yttrium hafnium zirconium oxynitride glass (Hf/(Y+Hf+Zr) = 0.31, Zr/(Y+Hf+Zr) = 0.3, N/(N+O) = 0.29)
functional: r²SCAN+rVV10
remark: a learned potential made the glass; this method failed its lab check; its conductivities tend to be low
Allen-Feldman thermal conductivity at 300 K: 0.869 W/(m K)
thermal diffusivity at 300 K: 0.368 mm²/s

CaAuSb (space group P63mc)
functional: AM05
density of states within about 0.2 eV of the Fermi level: 0.056 states/eV per atom